With r²SCAN, we obtain for YCeLa2N4 (space group P2/m, #10) a convex hull distance ΔE_hull of 24 meV per atom, an atomisation energy per atom of 6.05 eV/atom, a D(EF) of 0.42 per eV per atom, a Sommerfeld parameter γ from the bare DOS at EF of 7.84 mJ/(mol K²) and a calculated density of 6.96 g/cm³.
With PBEsol+DMFT, we obtain for TiSc3C2 (space group P63/mmc, #194) (at 6 GPa) an electronic heat capacity coefficient of 39.870 mJ/(mol K²).
With r2SCAN, harmonic, we obtain for ε-tantalum nitride (TaN) (space group P-62m, #189) a vibrational contribution to the entropy at 298 K using the r²SCAN functional of 36.0 J/(mol K), a r2SCAN maximum zone-center phonon frequency without the nonanalytic correction of 696 cm⁻¹, a largest-magnitude imaginary frequency in the r2SCAN phonon spectrum (shown as negative, 0 if none) of 0 cm⁻¹, a min. optical phonon freq. at Γ (DFT-r2SCAN, neg. if imag.) of 149 cm⁻¹, an average phonon frequency (r2SCAN) of 400 cm⁻¹ and a zero-point vibrational energy (ZPVE) from the r2SCAN meta-GGA of 74.4 meV per atom. As measured, TaN (phase not stated) has a standard entropy of 41.8 J/(mol K) (single crystal, 298 K).
Calculations on InLa3S6 (space group P21212, #18) with r²SCAN yield a vibrational entropy at 50 K of 36 J/(mol K), a vibrational entropy at 100 K of 112 J/(mol K), a vibrational entropy at 200 K of 242 J/(mol K), a vibrational entropy at 298 K of 332 J/(mol K), a vibrational entropy at 600 K of 500 J/(mol K) and a vibrational entropy at 1000 K of 626 J/(mol K).